{"formula": "monoclinic Hg2GaTe3Br", "sg": "Pc", "xc": "r2SCAN+rVV10", "cell volume V (14 atoms) [Å³]": 468.0}
{"formula": "GeH4", "sg": "I-43m", "xc": "r2SCAN+D3(BJ)", "remark": "doubtful: two programs disagree under rev-vdW-DF2", "unit cell volume [Å³]": 138.6, "number of formula units Z": 2}
{"formula": "tetragonal ordered Sn0.2Ge0.8Te", "sg": "I4/mmm", "xc": "r2SCAN+rVV10", "unit cell volume (20 atoms) [Å³]": 547.6, "volume per atom [Å³]": 27.38}
{"formula": "tetragonal Co2CuAl2", "sg": "I4mm", "xc": "PET-OMat-S (machine-learned potential)", "conventional cell volume [Å³]": 117.9, "number of atoms in the cell": 10}
{"formula": "KBeAs", "sg": "P4/nmm", "xc": "HSE06+D3", "unit-cell volume [Å³]": 116.6, "number of formula units Z": 2, "volume per atom [Å³]": 19.44}
{"formula": "CaSiO2(OH)2", "sg": "I4cm", "xc": "r2SCAN+rVV10", "conventional cell volume [Å³]": 330.6, "number of atoms in the cell": 32}
{"formula": "La2O2Te", "sg": "I4/mmm", "xc": "BLYP", "volume of the unit cell (Z = 2) [Å³]": 238.1, "volume per atom [Å³]": 23.81}
{"formula": "monoclinic Ni2InSb", "sg": "P21", "xc": "MACE-MPA-0 (machine-learned potential)", "unit cell volume (8 atoms) [Å³]": 134.4}
{"formula": "hexagonal SrCaPt6In4", "sg": "P6/mmm", "xc": "HISS", "conventional cell volume (12 atoms) [Å³]": 246.2}
{"formula": "cubic Ag", "sg": "Fm-3m", "xc": "r²SCAN", "volume of the conventional unit cell (4 atoms) [Å³]": 69.41}
{"formula": "orthorhombic CuZn3Ga", "sg": "Cmcm", "xc": "r²SCAN", "cell volume V (Z = 4) [Å³]": 285.6}
{"formula": "SnGe2Si2", "sg": "R3m", "xc": "GFN1-xTB (tight binding)", "cell volume (hexagonal axes) [Å³]": 740.2, "number of atoms in the cell": 30, "volume per atom [Å³]": 24.67}